crystal & space group & functional & magnetic moment [μB/atom] \\
\hline
Ag3Cu2Au3S4 & R-3m & r2SCAN & 0.0 \\
Nb$_{2}$Se & P4/nmm & r2SCAN+rVV10 & 0.0 \\
K$_{3}$Na$_{2}$LiTeO$_{6}$ & Cc & r2SCANh & 0.0 \\
Zn$_{2}$GaAsTe$_{2}$ & Imm2 & r2SCAN+rVV10 & 0.0 \\
nickeline (NiAs) & P6$_{3}$/mmc & PBE & 0.0 \\
ScPdAu$_{3}$ & Cm & r2SCAN & 0.0 \\
CuSe & P-6m2 & r2SCAN+rVV10 & 0.0 \\
Pb2Cu2OF6 & P1 & r2SCAN & 0.1 \\
Li$_{2}$CuAs & F$\bar{4}$3m & HSE06 & 0.0 \\
β-LiPb & Pm-3m & PBE & 0.0 \\
Ag$_2$Au$_5$K$_2$Rb & #65 & r2SCAN & 0.0 \\
BaAg$_{2}$GaS$_{4}$ & I$\bar{4}$2m & r2SCAN+rVV10 & 0.0 \\
KZnAs & P-6m2 & r2SCAN & 0.0 \\
FeSn$_{2}$ & I4/mcm & r2SCAN & 0.0 \\
ZrAlGe & Cmcm & r2SCAN & 0.0 \\
SiH$_{3}$(OH) & Cc & rev-vdW-DF2 & 0.0 \\
Y$_{3}$ThC$_{4}$Cl$_{4}$ & Cm & r2SCAN+rVV10 & 0.0 \\
TaNbW$_{2}$Co$_{3}$ & P6/mmm & r2SCAN & 0.0 \\
K$_{6}$VAsTe$_{3}$ & P6$_{3}$mc & r2SCANh & 0.2 \\
RbCu3O2 & P-3m1 & r2SCANh & 0.0 \\
SrSn$_{2}$P$_{2}$ & R$\bar{3}$m & HSE06 & 0.0 \\
MgZnC & F$\bar{4}$3m & r2SCAN & 0.0 \\
As$_{8}$S$_{16}$ & P4 & r2SCAN+D4 & 0.0 \\
Eu$_{3}$GaO$_{6}$ & Cmc2$_{1}$ & r2SCAN & 1.8 \\
YRu$_{2}$OsB$_{2}$ & Cmmm & r2SCAN & 0.0 \\
cotunnite-type SnCl$_{2}$ & Pnma & optB86b-vdW & 0.0 \\
Zn$_{3}$WO$_{6}$ & R$\bar{3}$ & HSE06 & 0.0 \\
cubic Hf$_{3}$N$_{4}$ & I$\bar{4}$3d & HSE06 & 0.0 \\
Mn$_{5}$Br$_{6}$Cl$_{6}$ & P1 & r2SCAN+rVV10 & 1.4 \\
Fe$_{5}$CoGa$_{2}$ & P4/mmm & r2SCAN & 1.8 \\
MnAgAs & P$\bar{6}$2m & r2SCAN & 0.0 \\
SnSb$_{2}$Te$_{4}$ & R$\bar{3}$m & HSE06 & 0.0 \\